Calculations on the (100) surface plane of Suzuki-type Na6MgCl8 with r2SCAN yield a surface energy σ of 0.2 J m⁻².

Calculations on electron carriers in B1 CsH with r2SCAN+SOC yield a Seebeck coefficient (1e+18 cm⁻³ doping, 900 K) of -660 uV/K, a Seebeck coefficient (1e+19 cm⁻³ doping, 900 K) of -462 uV/K, a Seebeck coefficient (1e+20 cm⁻³ doping, 900 K) of -268 uV/K and a Seebeck coefficient (1e+21 cm⁻³ doping, 900 K) of -103 uV/K.

Calculations on ordered Ba0.2Sr0.8O (#12) with LDA yield a calculated energy band gap of 2.8 eV.

With r2SCAN, we obtain for Zr2CrZn (#123) a magnetic moment of 0.4 μB/atom.

With r2SCAN, we obtain for BiIn2TaO8 (#65) an average Bi Bader charge of 2.64 e, an average In Bader charge of 2.04 e, an average Ta Bader charge of 3.07 e and an average O Bader charge of -1.22 e.

With r2SCAN, we obtain for a random mixed crystal of Cu2Cd0.333Mg0.667SiSe4 (#31) a mixing energy per atom (ΔE_mix) of 0.3 meV/atom, an interaction parameter of mixing Ω_mix of 0.010 eV per shared site, a density ρ of 4.93 g/cm³ and an excess volume relative to Vegard's law of 0.0 %.

Calculations on Ta2MoS6 (#12) with r2SCAN+rVV10 yield an imaginary part of the dielectric constant due to interband transitions at 3 eV of 4.9 and an imaginary part of the dielectric constant due to interband transitions at 5 eV of 9.6.

Calculations on ordered Hg0.5Cd0.5Te (#160) (temperature: 300, bands: hse06, doping: 20) with Boltzmann transport with scattering in proportion to the density of states (r2SCAN's bands fitted to HSE06's, with spin-orbit coupling) yield a p-type Seebeck coefficient S (10²⁰ cm⁻³, 300 K, DOS-proportional scattering) of 59 uV/K.

Calculations on MgSiB (R3m) with r2SCAN yield a hyperbolic window width of 0.00 eV and an average interband ε₂ between 800 and 2500 nm of 0.24.

Calculations on La3Ag7Si4 (#12) with r2SCAN yield an absorption cross section per unit volume of a small sphere in water from 400 to 700 nm of 17 μm²/μm³ and an absorption cross section per unit volume of a small sphere in water from 700 to 1350 nm of 5.4 μm²/μm³.

With r2SCAN, we obtain for ordered PtGe0.5Si0.5 (#26) a bare Drude plasma energy of 4.53 eV, a lowest principal unscreened plasma frequency of 4.22 eV, a lowest plasmon energy ħω_pl of 19.39 eV, a solar absorptivity of the opaque material of 49 %, a visible transmittance T_vis at a film thickness of 10 nm of 26 % and a hyperbolic window width of 0.00 eV.

Calculations on ordered Hg0.25Zn0.75O (#31) with r2SCAN yield a Bader volume averaged over Hg sites of 20.3 Å³, a Bader volume averaged over Zn sites of 10.6 Å³ and a Bader volume averaged over O sites of 13.1 Å³.